{"formula": "ordered Hg0.5Cd0.5O", "sg": "R-3m, no. 166", "case": "Hg vacancy defect, assuming phase equilibrium with the bulk decomposition products", "xc": "r²SCAN with HSE06 band edges", "remark": "further charges may be stable", "formation energy ΔEf with the Fermi level at the center of the bandgap [eV]": 1.93}
{"formula": "Ti2NbIr", "sg": "P4_2/mmc, no. 131", "xc": "r2SCAN", "volume per atom [A^3/atom]": 16.1}
{"formula": "NaNdS2", "sg": "R-3m", "xc": "r2SCAN", "mean onsite force constant of the sodium atoms [N/m]": 28, "mean onsite force constant of the neodymium atoms [N/m]": 134, "mean onsite force constant of the sulfur atoms [N/m]": 90}
{"formula": "Cs3SmEr2Se6", "sg": "C2/m, no. 12", "xc": "r²SCAN+rVV10 shifted to the HSE06 gap", "remark": "4f levels left out", "direct absorption onset at α = 1 μm⁻¹ [eV]": 3.30, "theoretical absorption onset relative to the band gap [eV]": 0.74, "direct absorption onset at α = 10 μm⁻¹ [eV]": 3.39, "direct absorption coefficient at 589 nm [per μm]": 0.00, "limiting efficiency of a 0.5-micrometre-thick solar cell based on the direct absorption spectrum [%]": 1.8}
{"formula": "Ca2MnO3", "sg": "Immm", "xc": "PBEsol+U", "total magnetic moment per atom [μB per atom]": 0.60}
{"formula": "Gd3ONTe2", "sg": "Pnma, no. 62", "xc": "r2SCAN", "N NQCC (absolute value) [MHz]": 0.715, "frequency of the uppermost N NQR line [MHz]": 0.572}
{"formula": "barium digermanate", "sg": "Cmce, no. 64", "case": "F on the O site, Wyckoff 8e, fractional coordinates (0.25, 0.25, 0.25), defect formation energy minimized over allowed chemical potentials", "xc": "r²SCAN with HSE06 band edges", "defect formation energy at the valence band maximum (q = +1) [eV]": -2.34, "defect formation energy at the valence band maximum (q = 0) [eV]": 1.54, "defect formation energy at the valence band maximum (q = -1) [eV]": 6.11}
{"formula": "BaRhCoAs2", "sg": "I-4m2", "xc": "PBEsol", "lowest optical phonon frequency at Γ (imaginary shown as negative) [1/cm]": 89.83}
{"formula": "Y2CrFe", "sg": "R3m, no. 160", "xc": "r2SCAN", "nearest-neighbour bond length d(Cr–Fe) [Å]": 2.29, "nearest-neighbour bond length d(Y–Fe) [Å]": 2.98, "nearest-neighbour bond length d(Y–Cr) [Å]": 3.05}
{"formula": "MgCdZn2S4", "sg": "I-42m, no. 121", "case": "conduction-band electrons", "xc": "HSE06 + spin-orbit coupling", "Seebeck coefficient (1e+18 cm⁻³ doping, 300 K) [uV/K]": -298, "Seebeck coefficient (1e+19 cm⁻³ doping, 300 K) [uV/K]": -124, "Seebeck coefficient (1e+20 cm⁻³ doping, 300 K) [uV/K]": -33}
{"formula": "ErAlGe", "sg": "Cmcm", "xc": "r²SCAN + spin-orbit coupling", "remark": "The undoped crystal's own electrons and holes change the coefficient by 10 μV/K or more up to 10²¹ per cm³ at 300 K, up to 10²¹ at 600 K and up to 10²¹ at 900 K, and the second set's often at heavier doping and lower temperature too. Those values hang on the overlap, and on giving electrons and holes the same relaxation time. r2SCAN can close a real gap", "ni(300 K) [cm⁻³]": 3e+21, "ni(600 K) [cm⁻³]": 3.1e+21, "ni(900 K) [cm⁻³]": 3.1e+21}
{"formula": "diamond-cubic germanium", "case": "N at a substitutional site complexed with In at a substitutional site", "xc": "HSE06", "remark": "at or just beyond a band edge in HSE06", "E(-1/-2) - E_VBM [eV]": 0.77, "E_CBM - E(-1/-2) [eV]": -0.02}